Crystal & Symmetry & System & Theory & Remark & Result \\
\hline
CuInSiSe$_4$ & I$\bar{4}$ & - & DFT (PBEsol) & - & conduction-band effective mass 0.15 m₀ \\
Ba$_5$Rh$_2$Zn$_5$ & C2/m & - & r2SCAN meta-GGA & - & bulk modulus K 25 GPa \\
AcCoNbO$_6$ & C2 & - & r2SCAN+U & - & total magnetic moment per atom 0.00 μ_B/atom \\
RbCsS & F$\bar{4}$3m & - & r2SCAN meta-GGA & without LO-TO splitting & highest phonon wavenumber at q = 0 (without LO–TO splitting) 139 cm^-1 \\
Ni$_2$Zn$_5$ & P4/mbm & - & r2SCAN meta-GGA & - & shear modulus 45.1 GPa; E-modulus 121 GPa; ν 0.34; crystallographic density D$_x$ 8.04 g/cm^3; bulk modulus −V(∂P/∂V) 127 GPa; elastic anisotropy index Aᵁ 2.1 \\
glassy Sb$_{0.23}$Te$_{0.77}$ & - & - & r2SCAN+rVV10 & a learned potential made the glass; its conductivities tend to be high & amorphous limit of thermal conductivity (Cahill–Pohl) at 300 K 0.24 W/m·K; high-T Cahill-Watson-Pohl minimum thermal conductivity 0.24 W/m·K; longitudinal sound velocity 2.27 km s⁻¹; transverse speed of sound 1.19 km s⁻¹ \\
KNbSi2O7 & P4bm & - & r2SCAN meta-GGA & - & highest electromechanical coupling k² in the thickness-shear mode 9.9 %; largest effective e$_{31}$ of a substrate-clamped film 0.60 C/m2; highest piezoelectric harvester figure of merit 4.7 GPa \\
Ca$_2$Fe$_2$Ge$_2$N & C2/m & - & BEEF-vdW & doubtful: it includes the strain energy of another functional's geometry & enthalpy of formation -0.50 eV atom⁻¹ \\
Ba$_8$IrAu$_2$ & C2/m & - & r2SCAN+rVV10 & - & interlayer distance in the bulk crystal 7.86 Å; shortest interlayer contact 4.62 Å \\
LaZnAl$_{11}$O$_{19}$ & P6$_3$mc & at 600 K & r2SCAN meta-GGA & - & lattice thermal conductivity 4.0 W/m·K; phonon thermal conductivity of the isotopically pure crystal 4.0 W/m·K; polycrystalline lattice thermal conductivity (100 nm grain size) 3.5 W/m·K; lattice contribution to the thermal diffusivity 1.0 mm²/s; constant-volume heat capacity 3.94 MJ/(m³ K); heat-capacity-weighted mean anharmonic linewidth relative to frequency (%) 2.4 \\
Cs2AmTe3O12 & R-3m & - & HSE06 hybrid DFT & - & theoretical smallest valence-to-conduction band separation at the same k-point 3.22 eV \\
ZrAl$_8$C$_7$(10$\bar{1}$1) surface & R$\bar{3}$m & outermost layer Al, subsurface C, Al, Al, C, Al, C, Al, C, Al and C & r2SCAN meta-GGA & - & workfunction 4.22 eV \\
Na$_2$Zn$_2$Si$_2$O$_7$ & Ama2 & - & r2SCAN meta-GGA & - & averaged Na self-IFC 51 N/m; averaged Zn self-IFC 193 N/m; averaged Si self-IFC 742 N/m; averaged O self-IFC 305 N/m \\
CrIr$_2$Pd & R$\bar{3}$m & - & r2SCAN meta-GGA & - & ρλ along the worst axis 19.2 ×10⁻¹⁶ Ω m² \\
C$_2$H$_{14}$CuF$_8$N$_2$O$_4$V$_2$ & P$\bar{1}$ & - & r2SCAN+U+rVV10 & - & phonon cutoff frequency 3478 cm^-1; highest longitudinal-optic mode frequency at the Brillouin zone centre 3478 cm^-1; first moment of the normalized phonon density of states 985 cm^-1; Debye temperature Θ$_D$ based on the mean phonon frequency ⟨ω⟩ 1889 K; maximum phonon gap 1382 cm^-1; vibrational energy at 0 K 183.2 meV per atom \\
PdAu$_2$Sb$_4$ & C2/m & - & r2SCAN meta-GGA & - & single-crystal elastic constant C46 13.0 GPa \\
Ga$_4$P$_2$SbAs & Pm & - & TASK & - & conduction-band effective mass 0.14 m₀ \\
YMoO$_3$ & Pnma & - & r2SCAN+U & - & c$_v$ at 298 K 0.424 kJ/(kg K) \\
α-Al2O3 & R-3c & Ge on Al's site next to a vacancy of O & HSE06 hybrid DFT & Ge_Al–v_O can rearrange into a lower defect & (+3/+1) transition level above the valence band 2.33 eV; (+3/+1) transition level below the conduction band 5.78 eV; (+1/0) donor level above the valence band 5.70 eV; (+1/0) donor level below the conduction band 2.41 eV; (0/-1) acceptor level above the valence band 6.00 eV; (0/-1) acceptor level below the conduction band 2.11 eV \\
La$_2$Se$_2$HF & P$\bar{6}$m2 & - & DFT (PBEsol) & - & bulk modulus K 83 GPa \\
SnGe3C2 & P3m1 & +0.8% biaxial strain in the (0001) plane & r2SCAN+D3(BJ) & - & N(E) within ~0.2 eV of E$_F$ 0.112 states/eV per atom \\
Cu$_2$ZnSiSe$_3$S & Cm & valence-band holes & r2SCAN + SOC & The undoped crystal's own electrons and holes change the coefficient by 10 μV/K or more up to 10¹⁸ per cm³ at 900 K, and the second set's often at heavier doping and lower temperature too. Those values hang on the gap, and on giving electrons and holes the same relaxation time. r2SCAN usually makes a gap too narrow. HSE06 gives these bands a gap of 1.75 eV & maximum power factor per unit relaxation time (PF/τ) for Seebeck magnitudes ≥ 100 μV/K at 300 K 12 ×10¹⁰ W/(m K² s) \\
CsRb$_2$TcCl$_8$ & P2/m & - & r2SCAN+rVV10 shifted to the HSE06 gap & - & n$_∞$ 2.20; high-frequency dielectric constant 4.85; zero-frequency electronic birefringence Δn(0) 1.021; optical birefringence at 589 nm 0.482; lowest photon energy with direct absorption coefficient α$_{dir}$ ≥ 1 μm⁻¹ 1.81 eV; theoretical optical absorption onset relative to E$_g$ 0.00 eV \\
CuSb$_2$F$_8$ & C2/m & - & r2SCAN+U+rVV10 & - & energy above hull (E$_{hull}$) 72 meV per atom; crystallographic density D$_x$ 4.63 g/cm^3; formation energy with SOC -2.242 eV atom⁻¹ \\
Sn$_5$Bi & P6/mmm & - & r2SCAN meta-GGA & - & shear modulus 27.2 GPa; E-modulus 69.4 GPa; ν 0.28; crystallographic density D$_x$ 7.72 g/cm^3; bulk modulus −V(∂P/∂V) 51.8 GPa; elastic anisotropy index Aᵁ 1.4 \\
cubic KF (100) on top of orthorhombic NdBO$_3$ (100) & - & - & r2SCAN+rVV10 with HSE06 band edges & 4f levels left out & ΔE$_v$ (KF relative to NdBO$_3$) -2.73 eV; ΔE$_c$ (KF relative to NdBO$_3$) -0.756 eV \\
K2HgTiO4 & Pnma & - & HSE06+D3 & - & total magnetic moment per atom 0.00 μ_B/atom \\
CaCu$_5$Ga$_7$ & Imm2 & - & r2SCAN meta-GGA & - & N_3d(E$_F$) of Ca in states/(eV·Ca atom) 0.30; N_3d(E$_F$) of Cu in states/(eV·Cu atom) 0.090; N_4s(E$_F$) of Ga in states/(eV·Ga atom) 0.091; N_4p(E$_F$) of Ga in states/(eV·Ga atom) 0.25 \\
RhSbSe$_4$ & C2/m & - & r2SCAN+rVV10 & - & conduction-band effective mass 1.80 m₀ \\
InAs & - & Ta on the In site (TaIn) & r2SCAN+rVV10 with HSE06 band edges & further charges may be stable & no. of unpaired e⁻ (charge +2) 0.00; no. of unpaired e⁻ (charge +1) 1 \\
AlSCl & P3m1 & 2D sheet, 1 layer & rev-vdW-DF2 & - & cleavage energy 0.26 J m-2 \\
YbRuB$_4$ & Pbam & - & r2SCAN meta-GGA & metallic, and in good metals electrons carry most of the heat & ratio of bulk to shear moduli (K/G) 1.18; speed of longitudinal sound waves 7.30 km s⁻¹; sound velocity v$_T$ (shear mode) 4.60 km s⁻¹; v$_m$ 5.06 km s⁻¹; Debye temperature θ$_D$ 702 K; κ$_L$,min 2.0 W/m·K \\